* TaOAt2 [C2/m]: r2SCAN+rVV10 (remark: One compound that might be among its lowest competing phases, Ta2At5 (structure by analogy, space group Ia-3d, with 168 atoms in its primitive cell), went uncalculated, so the energy above the hull may be too low) E_hull 7 meV per atom
* C₄H₄CuIN₂S [#2]: r2SCAN+rVV10 Cu–I nearest-neighbor distance 2.64 Å
* SrMn2F6 [P-31m]: r2SCAN+rVV10 conduction-band effective mass 0.54 m₀
* Mg3Be12Sc2N12 [P-31m]: r2SCAN meta-GGA D_calc 3.17 g/cc, energy relative to competing phases 57 meV per atom, cohesive energy of the solid 5.30 eV/atom
* Ru₂IrAg [#47]: rev-vdW-DF2 computed Eg 0.00 eV
* KLa₂NbO₆ [#12], -1% biaxial strain in the (001) plane: DFT (PBEsol) computed minimum direct band gap 3.763 eV
* Sr3Rh2Zn2 [Pbcm]: r2SCAN meta-GGA average Bader charge of Sr 1.23 e, average Bader charge of Rh -1.37 e, average Bader charge of Zn -0.48 e
* TlMgPuCl6 [P-31c]: r2SCAN+rVV10 site-projected magnetic moment of Pu 4.71 μB
* Li₅ThO₅ [#12]: r2SCAN meta-GGA density of states at the Fermi level with spin-orbit coupling 0.28 per eV per atom
* Ta₅Sb [#65]: r2SCAN meta-GGA density of electronic states at εF 0.67 per eV per atom
* SrNi₄As₂ [#65]: r2SCAN meta-GGA ε1 at 633 nm -4.8, ε2 at 633 nm 15
* Li₆Cu₅AuAs₂OCl₂ [#123], (001) slab: r2SCAN meta-GGA surface energy γ 0.26 J/m²
* NiGaP [#216]: AM05 (remark: without LO-TO splitting) top zone-centre optical mode 233 1/cm
* wolframite-type MgMoO₄ [#13], electron carriers: r2SCAN + SOC thermopower at 300 K for a doping level of 1e+18 cm⁻³ -594 uV/K, thermopower at 300 K for a doping level of 1e+19 cm⁻³ -396 uV/K, thermopower at 300 K for a doping level of 1e+20 cm⁻³ -210 uV/K, thermopower at 300 K for a doping level of 1e+21 cm⁻³ -81 uV/K
* zirconium-aluminum-oxygen glass (18.2 at.% Zr, 18.2 at.% Al and 63.6 at.% O), Ag-on-Al substitution (Ag_Al), mean over sites, Fermi level at the valence band's top, against fcc Ag and fcc Al: r2SCAN meta-GGA (remark: the same calculation in HSE06 failed its lab check; a learned potential made the glass) defect formation energy (q = +1) 8.27 eV, defect formation energy (q = 0) 8.62 eV, defect formation energy (q = -1) 9.98 eV, defect formation energy (q = -2) 11.70 eV
* Al₂BP₃ [#156], +3% uniaxial strain along [0001], other dimensions held: DD-RSH-CAM computed minimum direct band gap 2.017 eV
* ordered Ba₀.₁₂₅Sr₀.₅Ca₀.₃₇₅ [#123]: r2SCAN meta-GGA volume 51.8 Å³ per atom
* AgGa5S8 [P-42m]: r2SCAN meta-GGA modulus of rigidity (G) 23.2 GPa, modulus of elasticity in tension 59.2 GPa, ν 0.28, D_calc 3.88 g/cc, bulk modulus under hydrostatic loading 43.3 GPa, universal anisotropy 1.2
* cubic niobium-germanium (100)/orthorhombic Bi₂TeO₆ (010): r2SCAN+rVV10 (remark: this method failed a lab check: work of separation) work of separation 3.74 J/m²
* CoSbP [P21/c], holes: HSE06 + SOC thermopower at 600 K for a doping level of 1e+18 cm⁻³ 166 uV/K, thermopower at 600 K for a doping level of 1e+19 cm⁻³ 285 uV/K, thermopower at 600 K for a doping level of 1e+20 cm⁻³ 160 uV/K, thermopower at 600 K for a doping level of 1e+21 cm⁻³ 70 uV/K
* Zn₂SiAs₄ [#141]: r2SCAN+rVV10 volume 21.8 Å³ per atom
* ScTiAg₄Al₂ [#123]: r2SCAN meta-GGA interband part of Im ε(ω) at a photon energy of 3 eV 17, interband part of Im ε(ω) at a photon energy of 5 eV 8.4
* CaTiTeO₆ [#163], hole carriers: r2SCAN + SOC (remark: The holes are so heavy that they may hop rather than move in bands, which the calculation assumes) thermopower at 300 K for a doping level of 1e+18 cm⁻³ 812 uV/K, thermopower at 300 K for a doping level of 1e+19 cm⁻³ 614 uV/K, thermopower at 300 K for a doping level of 1e+20 cm⁻³ 416 uV/K, thermopower at 300 K for a doping level of 1e+21 cm⁻³ 219 uV/K
* HfS₃ [#63], P-on-S substitution (P_S), site 8g at 0.2 0.91 0.25: r2SCAN+rVV10 with HSE06 band edges (remark: further charges may be stable) zero-phonon line (ZPL) for hole capture at q = -1 1.13 eV, lattice relaxation energy for hole capture by the -1 charge state 0.26 eV, average phonon energy for hole capture in charge state -1 30 meV, lower limit on the Huang–Rhys factor for hole capture by a center of charge -1 8.6, classical barrier height Eb for nonradiative h⁺ capture at q = -1 0.73 eV, photoluminescence peak energy for radiative recombination of a valence-band hole with the defect in charge state -1 0.87 eV